First-principles data

1. orthorhombic Au5Ag (Cmmm, no. 65): DFT (PBEsol) volume of the unit cell (12 atoms) 203.2 Å³, volume per atom 16.93 Å³
2. hexagonal Sc2CO (P-6m2, no. 187): SevenNet-0 (machine-learned potential) volume of the unit cell (Z = 1) 58.04 Å³
3. monoclinic MgCu2SnTe3Se (Cm, no. 8): DFT (PBEsol) volume of the unit cell (16 atoms) 444.7 Å³, volume per atom 27.79 Å³
4. LaYO3 (Pm-3m): DFT (r2SCAN) volume of the unit cell 79.16 Å³, number of atoms in the cell 5
5. hexagonal Sc3P2S (P63/mmc, no. 194): DFT (r2SCAN) volume of the conventional unit cell 223.3 Å³, number of atoms in the cell 12
6. HgTe (P42/mnm): DFT (PBEsol) unit-cell volume 293.2 Å³, number of atoms in the cell 8
7. tetragonal BiCuOTe (P4/nmm, no. 129): PET-OMAD-S (machine-learned potential) unit cell volume (Z = 2) 152.5 Å³
8. beta-GaS: DFT (PBEsol) cell volume (Z = 4) 176.9 Å³, volume per atom 22.11 Å³